Calculated properties

crystal, space group, method, result
Os3Ir2B, P-6m2, r2SCAN, conventional cell volume (Z = 1) 77.40 Å³; volume per atom 12.90 Å³
BLu3O6, C2/m, PBE, volume of the conventional unit cell 534.8 Å³; number of formula units Z 4
AgPdScZn, Imm2, PET-OMat-S (machine-learned potential), unit cell volume 136.6 Å³; number of formula units Z 2
beta-Sn, I41/amd, PBEsol, volume of the unit cell 106.8 Å³; number of atoms in the cell 4
CoMnSb2Ti2, R3m, PBEsol, "unit-cell volume (hexagonal axes, 18 atoms) 308.4 Å³; volume per atom 17.13 Å³"
calcium orthostannate (Ca2SnO4), I4/mmm, PET-OMAD-S+D3(BJ) (machine-learned potential), unit cell volume 187.1 Å³; number of formula units Z 2
RbS2Y, R-3m, PBEsol, "unit cell volume (hexagonal axes, Z = 3) 317.2 Å³; volume per atom 26.43 Å³"
F2KNO, Pnma, PBEsol, cell volume 306.3 Å³; number of atoms in the cell 20
ordered WGe0.5Si1.5, Cm, PBEsol, unit cell volume (12 atoms) 165.1 Å³
Te4Zr3, R-3m, r2SCAN+rVV10, "cell volume (hexagonal axes, Z = 3) 587.2 Å³"
CuScZr4, P4/mmm, PET-MAD-S 1.6 (machine-learned potential), unit-cell volume (Z = 1) 130.1 Å³
Na6PbO5, I4mm, r2SCAN, unit cell volume (Z = 2) 328.3 Å³